{"formula": "wurtzite aluminum arsenide", "xc": "r2SCAN", "volume of the unit cell (4 atoms) [Å³]": 91.56}
{"formula": "CoIr2Ni5Si8", "sg": "Pm", "xc": "GFN1-xTB (tight binding)", "volume of the unit cell (16 atoms) [Å³]": 223.5}
{"formula": "La₃YO₆", "sg": "P3m1", "xc": "r2SCAN", "volume of the unit cell (10 atoms) [Å³]": 157.2}
{"formula": "TiO2-II", "sg": "Pbcn", "xc": "PET-OMAD-S (machine-learned potential)", "volume of the unit cell (12 atoms) [Å³]": 121.5}
{"formula": "TlSeS", "sg": "P2₁/c", "xc": "rev-vdW-DF2", "remark": "doubtful: the cell's symmetry or starting geometry may have kept it from a lower structure", "volume of the unit cell (Z = 4) [Å³]": 349.5}
{"formula": "ZrPdNiSn", "sg": "F4̄3m", "xc": "HSEsol", "volume of the unit cell (16 atoms) [Å³]": 259.4}
{"formula": "InAlS₂", "sg": "I4/mcm", "xc": "PET-MAD-S 1.6 (machine-learned potential)", "volume of the unit cell [Å³]": 367.7, "number of atoms in the cell": 16, "volume per atom [Å³]": 22.98}
{"formula": "Tl₃NbTe₄", "sg": "I4̄3m", "xc": "r²SCAN+rVV10", "volume of the unit cell (Z = 2) [Å³]": 566.4}
{"formula": "SrCo₂O₃", "sg": "Cmmm", "xc": "BEEF-vdW", "volume of the unit cell (Z = 2) [Å³]": 162.6}
{"formula": "Cd₂SSe", "sg": "P4/mmm", "xc": "PBEsol", "volume of the unit cell (4 atoms) [Å³]": 83.66}
{"formula": "In4Ga3P6Sb", "sg": "R3m", "xc": "r2SCAN", "volume of the unit cell (hexagonal axes) [Å³]": 1033, "number of atoms in the cell": 42, "volume per atom [Å³]": 24.60}
{"formula": "PaCu₂In", "sg": "Fm3̄m", "xc": "r2SCAN", "volume of the unit cell [Å³]": 292.2, "number of atoms in the cell": 16}
{"formula": "PtLi₈", "sg": "I4/mmm", "xc": "PBEsol", "volume of the unit cell (Z = 2) [Å³]": 305.4}
{"formula": "Sc₃PbN", "sg": "Pm3̄m", "xc": "PBE", "volume of the unit cell [Å³]": 90.55, "number of formula units Z": 1}
{"formula": "Pb₃CdSn₂Se₆", "sg": "Cmmm", "xc": "PET-OMat-S (machine-learned potential)", "volume of the unit cell (24 atoms) [Å³]": 680.1, "volume per atom [Å³]": 28.34}
{"formula": "LaHfPd2", "sg": "P4/mmm", "xc": "PBEsol", "volume of the unit cell [Å³]": 82.11, "number of formula units Z": 1}